Calculated properties

According to DFT (r2SCAN), TlPbAlF6 (Imma) has a CBM effective mass of 0.87 m_e.
At the DFT-PBEsol level, Pb2HgSSe2 (Cmc2_1, #36) (remark: doubtful: the gap is so narrow that the bands may be inverted) shows a CBM effective mass of 0.21 m_e.
According to r2SCAN+rVV10, C9H21P (P-1, #2) has a CBM effective mass of 1.90 m_e.
At the DFT-PBEsol level, CuScSiTe4 (I-4, #82) shows a CBM effective mass of 1.04 m_e.